Calculated properties

## Sr3BN3 (P4/mmm), positive charge carriers (holes)
HSE06 with spin–orbit coupling results
thermopower at 600 K for a doping level of 1e+18 cm⁻³: 642 μV/K
thermopower at 600 K for a doping level of 1e+19 cm⁻³: 444 μV/K
thermopower at 600 K for a doping level of 1e+20 cm⁻³: 251 μV/K
thermopower at 600 K for a doping level of 1e+21 cm⁻³: 77 μV/K